At the r2SCAN+rVV10 level, Zr4SnTe5 (C2/m) shows an ε2 at 3 eV excluding the intraband (Drude) term of 9.2 and an ε2 at 5 eV excluding the intraband (Drude) term of 8.6.
According to r2SCAN, Ga4Cu3Hf2 (No. 64) has an ε2 at 3 eV excluding the intraband (Drude) term of 14 and an ε2 at 5 eV excluding the intraband (Drude) term of 12.
According to r2SCAN, Ag2Mg4Ba3 (No. 12) has an ε2 at 3 eV excluding the intraband (Drude) term of 5.6 and an ε2 at 5 eV excluding the intraband (Drude) term of 2.3.
According to r2SCAN, Hf4PtAl (I422) has an ε2 at 0.5 eV excluding the intraband (Drude) term of 84, an ε2 at 0.75 eV excluding the intraband (Drude) term of 82, an ε2 at 1 eV excluding the intraband (Drude) term of 60, an ε2 at 1.25 eV excluding the intraband (Drude) term of 37, an ε2 at 1.5 eV excluding the intraband (Drude) term of 29 and an ε2 at 2 eV excluding the intraband (Drude) term of 17.
At the r2SCAN level, SnAgYCa (No. 216) shows an ε2 at 3 eV excluding the intraband (Drude) term of 13 and an ε2 at 5 eV excluding the intraband (Drude) term of 5.0.
At the r2SCAN level, ZnIr2Si (No. 225) shows an ε2 at 3 eV excluding the intraband (Drude) term of 16 and an ε2 at 5 eV excluding the intraband (Drude) term of 9.7.
According to r2SCAN, Zr2TiAg2 (Cmmm) has an ε2 at 3 eV excluding the intraband (Drude) term of 12 and an ε2 at 5 eV excluding the intraband (Drude) term of 7.1.
At the r2SCAN level, Al5Ni2Ce (No. 71) shows an ε2 at 0.5 eV excluding the intraband (Drude) term of 55, an ε2 at 0.75 eV excluding the intraband (Drude) term of 42, an ε2 at 1 eV excluding the intraband (Drude) term of 29, an ε2 at 1.25 eV excluding the intraband (Drude) term of 23, an ε2 at 1.5 eV excluding the intraband (Drude) term of 23 and an ε2 at 2 eV excluding the intraband (Drude) term of 22.
According to r2SCAN, AgY2O4 (No. 139) has an ε2 at 0.5 eV excluding the intraband (Drude) term of 0.00, an ε2 at 0.75 eV excluding the intraband (Drude) term of 0.00, an ε2 at 1 eV excluding the intraband (Drude) term of 0.00, an ε2 at 1.25 eV excluding the intraband (Drude) term of 0.00, an ε2 at 1.5 eV excluding the intraband (Drude) term of 0.04 and an ε2 at 2 eV excluding the intraband (Drude) term of 0.10.
According to r2SCAN, Pd3Cu2Zn4 (C2/m) has an ε2 at 0.5 eV excluding the intraband (Drude) term of 61, an ε2 at 0.75 eV excluding the intraband (Drude) term of 22, an ε2 at 1 eV excluding the intraband (Drude) term of 18, an ε2 at 1.25 eV excluding the intraband (Drude) term of 20, an ε2 at 1.5 eV excluding the intraband (Drude) term of 11 and an ε2 at 2 eV excluding the intraband (Drude) term of 7.7.
According to r2SCAN, OsAcSi2 (No. 11) has an ε2 at 3 eV excluding the intraband (Drude) term of 14 and an ε2 at 5 eV excluding the intraband (Drude) term of 9.7.
According to r2SCAN, Sr3YB24 (Pmmm) has an ε2 at 3 eV excluding the intraband (Drude) term of 5.2 and an ε2 at 5 eV excluding the intraband (Drude) term of 8.5.
According to r2SCAN, Ga2AgCa (No. 63) has an ε2 at 3 eV excluding the intraband (Drude) term of 12 and an ε2 at 5 eV excluding the intraband (Drude) term of 5.1.
According to r2SCAN, YSc5Au6 (Immm) has an ε2 at 0.5 eV excluding the intraband (Drude) term of 76, an ε2 at 0.75 eV excluding the intraband (Drude) term of 32, an ε2 at 1 eV excluding the intraband (Drude) term of 15, an ε2 at 1.25 eV excluding the intraband (Drude) term of 8.5, an ε2 at 1.5 eV excluding the intraband (Drude) term of 7.1 and an ε2 at 2 eV excluding the intraband (Drude) term of 6.0.
At the r2SCAN level, Y3Mg3IrCuGa (P-6) shows an ε2 at 3 eV excluding the intraband (Drude) term of 9.5 and an ε2 at 5 eV excluding the intraband (Drude) term of 5.8.
According to r2SCAN, Tl2RbCs3F9 (No. 164) has an ε2 at 0.5 eV excluding the intraband (Drude) term of 0.00, an ε2 at 0.75 eV excluding the intraband (Drude) term of 0.00, an ε2 at 1 eV excluding the intraband (Drude) term of 0.15, an ε2 at 1.25 eV excluding the intraband (Drude) term of 1.1, an ε2 at 1.5 eV excluding the intraband (Drude) term of 0.88 and an ε2 at 2 eV excluding the intraband (Drude) term of 0.71.